Calculations on C3H4N4 (P-1) with r2SCAN+rVV10 yield a S_vib at 50 K of 14 J/(mol K), a S_vib at 100 K of 38 J/(mol K), a S_vib at 200 K of 79 J/(mol K), a S_vib at 298 K of 113 J/(mol K), a S_vib at 600 K of 208 J/(mol K) and a S_vib at 1000 K of 308 J/(mol K). With r2SCAN+U, we obtain for AgCuNiF6 (P-31c) a S_vib at 50 K of 21.6 J/(mol K), a S_vib at 100 K of 67.5 J/(mol K), a S_vib at 200 K of 159.3 J/(mol K), a S_vib at 298 K of 231.3 J/(mol K), a S_vib at 600 K of 376.2 J/(mol K) and a S_vib at 1000 K of 487.8 J/(mol K). Calculations on YbHg3 (P63/mmc) with r²SCAN yield a S_vib at 50 K of 67.6 J/(mol K), a S_vib at 100 K of 128.0 J/(mol K), a S_vib at 200 K of 194.8 J/(mol K), a S_vib at 298 K of 234.0 J/(mol K), a S_vib at 600 K of 303.6 J/(mol K) and a S_vib at 1000 K of 354.4 J/(mol K). Calculations on Rh2Al9 intermetallic (P21/c) with r²SCAN yield a S_vib at 50 K of 14 J/(mol K), a S_vib at 100 K of 69 J/(mol K), a S_vib at 200 K of 190 J/(mol K), a S_vib at 298 K of 283 J/(mol K), a S_vib at 600 K of 463 J/(mol K) and a S_vib at 1000 K of 601 J/(mol K). Calculations on CaB6O10 (P21/c) with r²SCAN yield a S_vib at 50 K of 12 J/(mol K), a S_vib at 100 K of 46 J/(mol K), a S_vib at 200 K of 122 J/(mol K), a S_vib at 298 K of 196 J/(mol K), a S_vib at 600 K of 388 J/(mol K) and a S_vib at 1000 K of 571 J/(mol K). Calculations on Cu2BeSiS4 (I-42m) with r²SCAN yield a S_vib at 50 K of 16.0 J/(mol K), a S_vib at 100 K of 54.4 J/(mol K), a S_vib at 200 K of 131.2 J/(mol K), a S_vib at 298 K of 192.8 J/(mol K), a S_vib at 600 K of 319.2 J/(mol K) and a S_vib at 1000 K of 418.4 J/(mol K). With r²SCAN, we obtain for RbBiF6 (R-3) a S_vib at 50 K of 45.6 J/(mol K), a S_vib at 100 K of 107.2 J/(mol K), a S_vib at 200 K of 198.4 J/(mol K), a S_vib at 298 K of 263.2 J/(mol K), a S_vib at 600 K of 392.0 J/(mol K) and a S_vib at 1000 K of 491.2 J/(mol K). With r2SCAN+U, we obtain for barium manganese hafnium oxide (Ba3MnHf2O9) (P-3m1) a S_vib at 50 K of 22 J/(mol K), a S_vib at 100 K of 90 J/(mol K), a S_vib at 200 K of 228 J/(mol K), a S_vib at 298 K of 340 J/(mol K), a S_vib at 600 K of 574 J/(mol K) and a S_vib at 1000 K of 759 J/(mol K). With r²SCAN, we obtain for V3GeC (Cmcm) a S_vib at 50 K of 4.0 J/(mol K), a S_vib at 100 K of 22.0 J/(mol K), a S_vib at 200 K of 67.0 J/(mol K), a S_vib at 298 K of 104.0 J/(mol K), a S_vib at 600 K of 181.5 J/(mol K) and a S_vib at 1000 K of 243.0 J/(mol K). With r²SCAN, we obtain for CsH3P2O6 (P-1) a S_vib at 50 K of 37 J/(mol K), a S_vib at 100 K of 84 J/(mol K), a S_vib at 200 K of 160 J/(mol K), a S_vib at 298 K of 220 J/(mol K), a S_vib at 600 K of 356 J/(mol K) and a S_vib at 1000 K of 484 J/(mol K). With r²SCAN, we obtain for Bi(BF4)3 (P63/m) a S_vib at 50 K of 45 J/(mol K), a S_vib at 100 K of 123 J/(mol K), a S_vib at 200 K of 251 J/(mol K), a S_vib at 298 K of 352 J/(mol K), a S_vib at 600 K of 574 J/(mol K) and a S_vib at 1000 K of 762 J/(mol K). With r2SCAN+rVV10, we obtain for C4H5FO2 (P21/c) a S_vib at 50 K of 23 J/(mol K), a S_vib at 100 K of 58 J/(mol K), a S_vib at 200 K of 113 J/(mol K), a S_vib at 298 K of 156 J/(mol K), a S_vib at 600 K of 266 J/(mol K) and a S_vib at 1000 K of 376 J/(mol K). With r2SCAN+U, we obtain for nickel platinum oxide (NiPtO4) (Cmmm) a S_vib at 50 K of 4.2 J/(mol K), a S_vib at 100 K of 20.4 J/(mol K), a S_vib at 200 K of 61.8 J/(mol K), a S_vib at 298 K of 99.6 J/(mol K), a S_vib at 600 K of 186.6 J/(mol K) and a S_vib at 1000 K of 258.6 J/(mol K). With r²SCAN, we obtain for BaGaGeH (P3m1) a S_vib at 50 K of 16.4 J/(mol K), a S_vib at 100 K of 47.2 J/(mol K), a S_vib at 200 K of 91.2 J/(mol K), a S_vib at 298 K of 120.8 J/(mol K), a S_vib at 600 K of 179.2 J/(mol K) and a S_vib at 1000 K of 226.8 J/(mol K). Calculations on strontium chromium fluoride (SrCrF5) (C2/c) with r2SCAN+U yield a S_vib at 50 K of 18.2 J/(mol K), a S_vib at 100 K of 55.3 J/(mol K), a S_vib at 200 K of 125.3 J/(mol K), a S_vib at 298 K of 179.9 J/(mol K), a S_vib at 600 K of 291.2 J/(mol K) and a S_vib at 1000 K of 377.3 J/(mol K). With r²SCAN, we obtain for TlSe-type KInS2 a S_vib at 50 K of 18.8 J/(mol K), a S_vib at 100 K of 52.0 J/(mol K), a S_vib at 200 K of 104.8 J/(mol K), a S_vib at 298 K of 140.8 J/(mol K), a S_vib at 600 K of 208.0 J/(mol K) and a S_vib at 1000 K of 258.4 J/(mol K). Calculations on potassium hexafluoronickelate (K2NiF6) (Fm-3m) with r2SCAN+U yield a S_vib at 50 K of 27.0 J/(mol K), a S_vib at 100 K of 80.1 J/(mol K), a S_vib at 200 K of 170.1 J/(mol K), a S_vib at 298 K of 238.5 J/(mol K), a S_vib at 600 K of 379.8 J/(mol K) and a S_vib at 1000 K of 490.5 J/(mol K). Calculations on calcium tantalum tungsten oxide (Ca2TaWO6) (P21/c) with r2SCAN+U yield a S_vib at 50 K of 11 J/(mol K), a S_vib at 100 K of 49 J/(mol K), a S_vib at 200 K of 135 J/(mol K), a S_vib at 298 K of 206 J/(mol K), a S_vib at 600 K of 359 J/(mol K) and a S_vib at 1000 K of 481 J/(mol K). With r²SCAN, we obtain for YTiSbO6 (P-31c) a S_vib at 50 K of 9.0 J/(mol K), a S_vib at 100 K of 36.0 J/(mol K), a S_vib at 200 K of 100.8 J/(mol K), a S_vib at 298 K of 160.2 J/(mol K), a S_vib at 600 K of 293.4 J/(mol K) and a S_vib at 1000 K of 402.3 J/(mol K). With r²SCAN, we obtain for tin niobium sulfide (SnNbS2) (P63/mmc) a S_vib at 50 K of 17.6 J/(mol K), a S_vib at 100 K of 43.6 J/(mol K), a S_vib at 200 K of 89.2 J/(mol K), a S_vib at 298 K of 122.8 J/(mol K), a S_vib at 600 K of 188.4 J/(mol K) and a S_vib at 1000 K of 238.4 J/(mol K). With r2SCAN+U, we obtain for calcium molybdenum oxide (Ca6MoO8) (I4/mmm) a S_vib at 50 K of 9 J/(mol K), a S_vib at 100 K of 52 J/(mol K), a S_vib at 200 K of 177 J/(mol K), a S_vib at 298 K of 288 J/(mol K), a S_vib at 600 K of 522 J/(mol K) and a S_vib at 1000 K of 706 J/(mol K). Calculations on BaY2Ge3O10 (P21/m) with r²SCAN yield a S_vib at 50 K of 29 J/(mol K), a S_vib at 100 K of 96 J/(mol K), a S_vib at 200 K of 229 J/(mol K), a S_vib at 298 K of 338 J/(mol K), a S_vib at 600 K of 574 J/(mol K) and a S_vib at 1000 K of 768 J/(mol K). With r2SCAN+U, we obtain for yttrium magnesium manganese oxide (Y2MgMnO6) (P21/c) a S_vib at 50 K of 6 J/(mol K), a S_vib at 100 K of 32 J/(mol K), a S_vib at 200 K of 103 J/(mol K), a S_vib at 298 K of 169 J/(mol K), a S_vib at 600 K of 318 J/(mol K) and a S_vib at 1000 K of 439 J/(mol K). Calculations on Tm2CuB4O10 (P21/c) with r²SCAN yield a S_vib at 50 K of 10 J/(mol K), a S_vib at 100 K of 46 J/(mol K), a S_vib at 200 K of 133 J/(mol K), a S_vib at 298 K of 216 J/(mol K), a S_vib at 600 K of 432 J/(mol K) and a S_vib at 1000 K of 626 J/(mol K).